amorphous SrZrO3 on GaN was studied in DFT (r2SCAN) (remark: a learned potential made the glass), where its ρ (insulator) equals 4.592 g/cc and its high-frequency dielectric constant of the insulator equals 3.536.
a Si₀.₈Y₀.₂O₁.₉/GaN stack was studied in DFT (r2SCAN) (remark: a learned potential made the glass), where its ρ (insulator) equals 2.663 g/cc and its high-frequency dielectric constant of the insulator equals 2.348.